Calculated properties

Within r2SCAN, monoclinic Y₂RhGe₂ (space group C2/m) is found to have an electric field gradient (EFG) Vzz at rhodium nuclei of 8.41 ×10²¹ V/m² and an asymmetry parameter of the electric field gradient at Rh of 0.36.

Li2Sn2Se3 (space group C2/m) was studied in perturbation theory (r2SCAN), where its clamped-ion permittivity ε∞ used for AMSET transport calculations equals 10.8.

Zirconium incorporated on the scandium sublattice (Zr_Sc) in rhombohedral Sc₃GaO₆ (space group R-3) was studied in HSE06 (remark: further charges may be stable), where its transition level ε(+/0) measured from the VBM equals 5.68 eV and its transition level ε(+/0) measured down from the CBM equals 0.59 eV.

Within HSE06, rhombohedral Sr₄PtO₆(01-12) surface (space group R-3c) (a half-occupied layer of Sr termination above O, from the bulk band edges) is found to have a surface electron affinity (EA) of -1.4 eV.

NbFe6Ge6 (space group P6/mmm) was studied in r2SCAN, where its largest phonon frequency in the Brillouin zone equals 337 cm⁻¹, its first moment of the normalized phonon density of states equals 193 cm⁻¹, its Debye temperature ΘD based on the mean phonon frequency ⟨ω⟩ equals 371 K, its largest gap in the vibrational density of states (VDOS) equals 0 cm⁻¹, its vibrational zero-point energy equals 35.9 meV per atom and its isochoric specific heat capacity (298 K) equals 0.347 J/(g K).

Within PBEsol, Sn2SeS3 (space group R-3m) (+2.4% biaxial strain in the (0001) plane, other dimensions held) (remark: doubtful) is found to have an average high-frequency dielectric constant of 7.873 and a long-wavelength refractive index n∞ averaged over polarisation directions of 2.806.

monoclinic C₆H₁₀Cl₂Cu₂N₂O₂ (space group C2/c) was studied in r2SCAN+rVV10 (remark: elastically unstable), where its stiffness coefficient c46 equals 2.8 GPa.

tetragonal ZrTiAg₄ (space group P4/mmm) was studied in r2SCAN, where its reflectance at a wavelength of 450 nm equals 44 %, its reflectance at a wavelength of 550 nm equals 53 %, its reflectance at a wavelength of 633 nm equals 55 % and its reflectance at a wavelength of 650 nm equals 54 %.